DFT results

Task: estimate the r2SCAN result for hexagonal Zn2PtGe [P63/mmc, #194] (biaxial ε∥ = +1.5%, (0001) plane).
Answer: lattice strain perpendicular to the (0001) planes -0.613 %

Q: What does r2SCAN give for hexagonal SnTi2 [P63/mmc, #194] (biaxial ε∥ = +3%, (0001) plane)?
A: The lattice strain perpendicular to the (0001) planes is -0.959 %.